Simulation summary

formula	space group	case	theory	remark	E$_{sol}$ relative to the pure solute element [eV]	solution enthalpy at the solid solubility limit [eV]	ΔV [Å³ per solute atom]	strongest solute–vacancy binding energy among neighboring sites [eV]
Ag (silver)	Fm-3m	single selenium impurity atom	DFT-r2SCAN	it replaces Ag	0.08	0.48	5.3	0.27